Simulation summary

Compound, Space group, Case, Method, Remark, Result
hexagonal intermetallic SrMg5, No. 191, -, r2SCAN+SOC, -, electronic density of states near the Fermi level (within about 0.2 eV) 0.539 states/eV per atom
tetragonal intermetallic LaTa2Fe3, No. 123, -, LDA, -, electronic density of states near the Fermi level (within about 0.2 eV) 0.850 states/eV per atom
BaLa2Pt, R-3m, "(11-20) surface, 10.6 Å film", r²SCAN, -, electronic density of states near the Fermi level (within about 0.2 eV) 1.505 states/eV per atom
orthorhombic Sn3SiC, No. 46, -, MS0, doubtful, electronic density of states near the Fermi level (within about 0.2 eV) 0.294 states/eV per atom
tetragonal intermetallic HfPdCu, No. 129, -, PBEsol, -, electronic density of states near the Fermi level (within about 0.2 eV) 0.316 states/eV per atom; unscreened plasma energy averaged over polarisation directions 4.204 eV; unscreened plasma energy in the basal plane 4.499 eV; unscreened plasma frequency along c 3.543 eV; mean ρ0 × λ over crystal directions 15.97 10⁻¹⁶ Ω m²; basal-plane resistivity scaling figure of merit (ρ0λ) 14.08 10⁻¹⁶ Ω m²
WFeNi6, P4/mmm, at 2.5 GPa, PBEsol, -, electronic density of states near the Fermi level (within about 0.2 eV) 1.208 states/eV per atom; spin polarization ratio near the Fermi energy -40.39 %; largest local spin magnetic moment μ_spin 2.925 Bohr magnetons; magnetocrystalline anisotropy energy (positive for an easy axis) 0.070 meV per atom; magnetocrystalline anisotropy energy density (positive for an easy axis) 1.016 MJ/m³; mL (most magnetic element) 0.072 Bohr magnetons
In3S, R-3m, -, HSE06, -, electronic density of states near the Fermi level (within about 0.2 eV) 0.276 states/eV per atom; ⟨vF⟩ 9.972 10⁵ m/s
rhombohedral In3BNAs3, No. 160, -, HSE06, -, electronic density of states near the Fermi level (within about 0.2 eV) 0.102 states/eV per atom
tetragonal lead nickel bismuth fluoride PbNiBiF, No. 129, "+1.5% [001] uniaxial strain, lateral dimensions fixed", WC, "doubtful: the k-mesh, or the interpolation on it, may be too coarse", electronic density of states near the Fermi level (within about 0.2 eV) 0.632 states/eV per atom
tetragonal intermetallic HfIr2Ga, No. 139, -2.4% (001) biaxial strain, HSE06, -, electronic density of states near the Fermi level (within about 0.2 eV) 0.206 states/eV per atom; ⟨vF⟩ 10.25 10⁵ m/s; strain energy 20.67 meV per atom; mean in-plane stress σ∥ (positive = tensile) -8.966 GPa
orthorhombic intermetallic La3RuGa, No. 69, -, SCAN+rVV10, -, electronic density of states near the Fermi level (within about 0.2 eV) 0.638 states/eV per atom
cubic hafnium niobium fluoride HfNbF6, No. 225, -, r²SCAN, "doubtful: a missing or small moment may come from starting with too little spin, or none", electronic density of states near the Fermi level (within about 0.2 eV) 1.354 states/eV per atom
rhombohedral GeSbTe3, No. 160, "ε_[1-100] = -1.6%, uniaxial", HSE06, -, electronic density of states near the Fermi level (within about 0.2 eV) 0.467 states/eV per atom
Zr2AgAl, P4/mmm, -, OFR2, -, electronic density of states near the Fermi level (within about 0.2 eV) 0.839 states/eV per atom; ⟨vF⟩ 3.677 10⁵ m/s
Hf2NbS5Te, Cm, -, HSE06+D3(BJ), -, electronic density of states near the Fermi level (within about 0.2 eV) 0.277 states/eV per atom
NbVRu, I4mm, -, PBEsol, -, electronic density of states near the Fermi level (within about 0.2 eV) 0.848 states/eV per atom; ⟨vF⟩ 4.089 10⁵ m/s; Voigt–Reuss–Hill shear modulus 86.09 GPa; modulus of elasticity (Hill average) 230.8 GPa; c11 361.9 GPa; c12 196.4 GPa
Ni4PdPt3, I4/mmm, -, LDA, -, electronic density of states near the Fermi level (within about 0.2 eV) 1.828 states/eV per atom; spin polarization ratio near the Fermi energy -37.25 %; largest local spin magnetic moment μ_spin 0.588 Bohr magnetons
V5RuGe2, P-4m2, "-2.4% uniaxial strain along [100], other dimensions held", PBEsol, -, electronic density of states near the Fermi level (within about 0.2 eV) 0.538 states/eV per atom; strain energy 9.798 meV per atom; longitudinal stress in uniaxial tension (+) or compression (−) -10.43 GPa
hexagonal aluminum boride Al2B, No. 194, same cell size and shape as Al2C, rev-vdW-DF2, -, electronic density of states near the Fermi level (within about 0.2 eV) 0.306 states/eV per atom
trigonal Ge2SSe2Te, No. 156, -, LDA (VWN), -, electronic density of states near the Fermi level (within about 0.2 eV) 0.453 states/eV per atom
Ta2Zn, Fmmm, -, WC, -, electronic density of states near the Fermi level (within about 0.2 eV) 0.802 states/eV per atom; ⟨vF⟩ 4.440 10⁵ m/s
trigonal scandium selenide Sc2Se, No. 164, -, r2SCAN+rVV10, -, electronic density of states near the Fermi level (within about 0.2 eV) 0.932 states/eV per atom
orthorhombic hafnium niobium nitride Hf3NbN4, No. 25, -, GAM, -, electronic density of states near the Fermi level (within about 0.2 eV) 0.618 states/eV per atom
trigonal ZrPt2S4Te2, No. 156, -, HSE06, -, electronic density of states near the Fermi level (within about 0.2 eV) 0.092 states/eV per atom
rhombohedral barium copper silicide BaCu3Si, No. 160, -, HSE12s, -, electronic density of states near the Fermi level (within about 0.2 eV) 0.271 states/eV per atom
ScInPo2, P-3m1, -, r²SCAN, -, electronic density of states near the Fermi level (within about 0.2 eV) 0.128 states/eV per atom; Voigt–Reuss–Hill shear modulus 17.08 GPa; modulus of elasticity (Hill average) 43.61 GPa; c11 52.52 GPa; c12 20.31 GPa; c13 22.41 GPa
orthorhombic intermetallic Zr2Ga3, No. 63, -, HSE06, -, electronic density of states near the Fermi level (within about 0.2 eV) 0.359 states/eV per atom; Voigt–Reuss–Hill shear modulus 73.58 GPa; modulus of elasticity (Hill average) 182.8 GPa; Poisson's ratio from the Hill-averaged bulk and shear moduli 0.242; polycrystalline P-wave velocity 5.525 km/s; transverse wave speed cT in a polycrystalline solid 3.223 km/s
intermetallic TaWAu, -, "(100) film, ~8 Å thick, outermost Au replaced by Pt", HISS, -, electronic density of states near the Fermi level (within about 0.2 eV) 0.421 states/eV per atom
Cu2Ge, P-62m, -, TM, -, electronic density of states near the Fermi level (within about 0.2 eV) 0.298 states/eV per atom
BaSrIn, F-43m, -, r²SCAN, -, electronic density of states near the Fermi level (within about 0.2 eV) 1.336 states/eV per atom; ⟨vF⟩ 2.149 10⁵ m/s; unscreened plasma energy averaged over polarisation directions 2.164 eV; mean ρ0 × λ over crystal directions 28.32 10⁻¹⁶ Ω m²
tetragonal Mn6SiGeC2, No. 121, "ε_biax = +3% in the (001) plane, all other strains zero", PBEsol, doubtful, electronic density of states near the Fermi level (within about 0.2 eV) 0.508 states/eV per atom; spin polarization ratio near the Fermi energy -4.87 %; largest local spin magnetic moment μ_spin 1.760 Bohr magnetons; strain energy 30.55 meV per atom; mean in-plane stress σ∥ (positive = tensile) 14.72 GPa
Nb3CoMo4, P4/mmm, -, PBEsol, -, electronic density of states near the Fermi level (within about 0.2 eV) 0.895 states/eV per atom; spin polarization ratio near the Fermi energy -13.87 %; Voigt–Reuss–Hill shear modulus 80.84 GPa; modulus of elasticity (Hill average) 217.2 GPa; c11 369.9 GPa; c12 172.6 GPa